{"formula": "KAgNpBr6", "sg": "P-31c", "xc": "r2SCAN+rVV10", "formation energy [eV per atom]": -1.45}
{"formula": "YNi6Ga4", "sg": "P-6m2", "xc": "r2SCAN meta-GGA", "colour CIELAB (L*)": 79, "colour CIELAB (a*)": 1, "colour CIELAB (b*)": 13, "colour CIELAB (C*)": 13}
{"formula": "KCrP2O7", "sg": "P21/c", "xc": "r2SCAN+U", "formation energy [eV per atom]": -2.56}
{"formula": "IrCu11", "sg": "P-62m", "xc": "SevenNet-l3i5 (machine-learned potential)", "elastic constant C44 [GPa]": 39.53, "Poisson's ratio (Hill average)": 0.381, "longitudinal speed of sound in a polycrystal [km/s]": 4.701, "transverse speed of sound in a polycrystal [km/s]": 2.062, "elastic Debye temperature [K]": 301.2}
{"formula": "Mn8CoNi3Al4", "sg": "P-43m", "case": "+0.8% uniaxial strain parallel to [110]", "xc": "SevenNet-0 (machine-learned potential)", "energy relative to the unstrained cell [meV/atom]": 0.114, "uniaxial stress, positive in tension [GPa]": 0.482}
{"formula": "antifluorite Li2Te", "case": "p-type conduction", "xc": "r2SCAN+SOC", "Seebeck coefficient at 300 K (doping 1e+18 per cm³) [μV/K]": 520, "Seebeck coefficient at 300 K (doping 1e+19 per cm³) [μV/K]": 324, "Seebeck coefficient at 300 K (doping 1e+20 per cm³) [μV/K]": 146, "Seebeck coefficient at 300 K (doping 1e+21 per cm³) [μV/K]": 45}
{"formula": "LaIrCu", "sg": "Imma", "xc": "r2SCAN+SOC", "remark": "doubtful: it includes the strain energy of another functional's geometry", "formation energy [eV per atom]": -0.49}
{"formula": "NaCl-type InP", "case": "-0.75% uniaxial strain parallel to [111]", "xc": "DFT (PBEsol)", "lowest optical phonon at the zone centre (negative if imaginary) [cm⁻¹]": 173.8}
{"formula": "Zr3Ni4Al2", "sg": "C2/m", "xc": "r2SCAN meta-GGA", "elastic constant (C46) [GPa]": 8.9}
{"formula": "Sc4Zr", "sg": "Cmmm", "xc": "r2SCAN meta-GGA", "resistivity times mean free path along worst axis [×10⁻¹⁶ Ω m²]": 45.0}
{"formula": "Mg2PdZn", "sg": "Cmcm", "xc": "r2SCAN meta-GGA", "unscreened plasma energy of free electrons [eV]": 6.07, "least unscreened plasma energy over polarisations [eV]": 5.90, "lowest plasmon [eV]": 11.79, "plasmonic quality −ε1/ε2 at 633 nm": 0.98, "sunlight absorbed by an opaque piece [%]": 26, "daylight through a 10 nm film [%]": 27}
{"formula": "Hf2GaN", "sg": "R3m", "xc": "r2SCAN meta-GGA", "unscreened plasma energy of free electrons [eV]": 4.39, "least unscreened plasma energy over polarisations [eV]": 3.32, "lowest plasmon [eV]": 15.60, "sunlight absorbed by an opaque piece [%]": 46, "daylight through a 10 nm film [%]": 25, "width of hyperbolic range [eV]": 0.00}
{"formula": "Ti3WIr2", "sg": "P4/mmm", "xc": "r2SCAN meta-GGA", "remark": "elastically unstable", "elastic constant (C11) [GPa]": 252, "elastic constant (C12) [GPa]": 272, "elastic constant (C13) [GPa]": 157, "elastic constant (C33) [GPa]": 374, "elastic constant (C44) [GPa]": 89.1, "elastic constant (C66) [GPa]": 94.2}
{"formula": "AlGeTe3", "sg": "P-31m", "xc": "r2SCAN+rVV10", "volume [Å³ per atom]": 29.9}
{"formula": "NiIn2", "sg": "Fm-3m", "case": "-1% isotropic strain within the (001) plane", "xc": "DFT (PBEsol)", "lowest optical phonon at the zone centre (negative if imaginary) [cm⁻¹]": 136.6}
{"formula": "Hg-1223 (Ba2Ca2Cu3HgO8)", "xc": "r2SCAN+U", "energy above hull [meV/atom]": 5, "density [g/cm³]": 6.09, "formation energy with spin-orbit coupling [eV/atom]": -1.977}